Calculated properties

Formula, Space group, Method, Result
TaNb2W2Mo4, C2/m, r2SCAN, single-crystal elastic constant C46 0.5 GPa
BaAuP, Cmcm, r2SCAN+rVV10, single-crystal elastic constant C11 92.7 GPa; single-crystal elastic constant C12 9.7 GPa; single-crystal elastic constant C13 9.4 GPa; single-crystal elastic constant C22 102 GPa; single-crystal elastic constant C23 50.9 GPa; single-crystal elastic constant C33 67.5 GPa
MgPd6Al8, R-3, r2SCAN, single-crystal elastic constant C11 210 GPa; single-crystal elastic constant C12 88.1 GPa; single-crystal elastic constant C13 83.0 GPa; single-crystal elastic constant C33 266 GPa; single-crystal elastic constant C44 64.1 GPa; single-crystal elastic constant C14 -0.5 GPa
Fe2Ni5, C2/c, r2SCAN, single-crystal elastic constant C44 65.4 GPa; single-crystal elastic constant C55 107 GPa; single-crystal elastic constant C66 75.6 GPa; single-crystal elastic constant C15 24.0 GPa; single-crystal elastic constant C25 -18.5 GPa; single-crystal elastic constant C35 14.2 GPa